Simulation summary

Q: What does r²SCAN+rVV10 give for RbTl2TcBr8 in P2/m?
A: The magnetic moment is 0.0 μ_B/atom.

Task: estimate the DFT (r2SCAN) result for Ni2In-type europium(II) hydride.
Answer: magnetic moment 2.3 μ_B/atom